When AlIrCl6 [#5] is calculated with r2SCAN+rVV10, the electron effective mass is 3.80 m_e.
When EuCa2Zn2 [#65] is calculated with PBEsol+U, the mean atomic volume is 29.5 Å^3/atom.